Al4BaO7 [Pnma] was studied in r²SCAN, where its specific heat at constant volume at 298 K equals 0.562 kJ/(kg K).
Ag5Si [P-62m] was studied in HSE06, where its DOS near EF (about ±0.2 eV) equals 0.284 states/eV per atom.